When B3 AlP (+1.5% (001) biaxial strain) is calculated with PET-OMAD-S (machine-learned potential), the average lattice thermal conductivity at 300 K is 83.15 W/mK, the phonon thermal conductivity perpendicular to the c-axis at 300 K is 84.08 W/mK, the c-axis lattice thermal conductivity at 300 K is 81.29 W/mK and the Tr(κ_L)/3 at 300 K with zero isotopic mass variance is 83.15 W/mK. When unstrained AlP (F-43m) is measured, the thermal conductivity is 0.9 W/(cm K) (300 K). When unstrained AlP (sphalerite, F-43m) is measured, the thermal conductivity is 92 W/(m K) (300 K). When unstrained AlP (zincblende, F-43m) is measured, the thermal conductivity is 0.9 W/(cm K). When half-Heusler LiMgAs is calculated with PET-OMat-S (machine-learned potential), the average lattice thermal conductivity at 300 K is 8.694 W/mK and the Tr(κ_L)/3 at 300 K with zero isotopic mass variance is 8.851 W/mK. We ran PET-MAD-S 1.6+D3(BJ) (machine-learned potential) on rocksalt LiCl in Fm3̄m (P = 4 GPa) and found that its average lattice thermal conductivity at 300 K is 8.907 W/mK and its Tr(κ_L)/3 at 300 K with zero isotopic mass variance is 9.313 W/mK. When zinc-blende GaP in F-43m (-1.5% biaxial strain in the (001) plane) is calculated with PET-OMAD-S (machine-learned potential), the average lattice thermal conductivity at 300 K is 104.0 W/mK, the phonon thermal conductivity perpendicular to the c-axis at 300 K is 101.1 W/mK, the c-axis lattice thermal conductivity at 300 K is 109.7 W/mK and the Tr(κ_L)/3 at 300 K with zero isotopic mass variance is 116.7 W/mK. Experimentally, unstrained GaP (zincblende, F-43m) has a thermal conductivity of 77 W/(m K) (298 K), a thermal conductivity of 0.8 W/(cm K), or 80 W/(m K) (300 K) and a thermal conductivity of 110 W/(m K) (298 K).